Formula & Symmetry & Theory & Volume of the conventional unit cell [Å³] & Number of formula units Z \\
\hline
Cu$_{3}$Pt$_{4}$Ge & #229 & DFT (r2SCAN) & 219.7 & 2 \\